{"formula": "MgCdC2N4", "sg": "R-3m", "case": "1 + 1 superlattice", "xc": "vdW-DF", "conduction-band effective mass [m_e]": 0.86}
{"formula": "Pt2Au", "sg": "I4/mmm", "xc": "DFT (r2SCAN)", "E_f [eV atom⁻¹]": 0.05}
{"formula": "K5AuO2I2", "sg": "Pbam", "xc": "r2SCAN+rVV10", "electron density-of-states effective mass [m_e]": 1.1, "CB effective density of states at 300 K [cm⁻³]": 2.7e+19, "energy separation between the two lowest conduction bands [eV]": 0.15, "hole mass [m_e]": 7.2, "valence-band density-of-states effective mass [m_e]": 15, "effective density of states for holes at T = 300 K [cm⁻³]": 1.4e+21}
{"formula": "LiLuF4", "sg": "I4_1/amd", "xc": "DFT (r2SCAN)", "static k value": 7.2}
{"formula": "BaBi2CuS4", "sg": "Cmcm", "xc": "r2SCAN+rVV10", "DOS at the Fermi level (SOC included) [per eV per atom]": 0.19}
{"formula": "BaPt2In", "sg": "P6_3/mmc", "xc": "DFT (r2SCAN)", "interband imaginary permittivity ε″ at 3 eV": 7.7, "interband imaginary permittivity ε″ at 5 eV": 4.6}
{"formula": "GaF3", "sg": "R-3c", "xc": "DFT (r2SCAN)", "highest polar LO phonon frequency [cm-1]": 666}
{"formula": "Rb2Ag2CaBr6", "sg": "C2/m", "xc": "r2SCAN+rVV10", "theoretical electronic band gap [eV]": 2.99}